First-principles data

r2SCAN+rVV10 run on Rb3Y2PuSe6 [C2/m] finished: other spins edge below the valence band top = 0.96 eV, other spins edge above the conduction band bottom = 0.59 eV
r2SCAN+U run on NaUVO5 [C2/c] finished: other spins edge below the valence band top = 2.50 eV, other spins edge above the conduction band bottom = 0.56 eV
r2SCAN+rVV10 run on RbEuBi [P4/nmm] finished: other spins edge below the valence band top = 0.93 eV, other spins edge above the conduction band bottom = 0.08 eV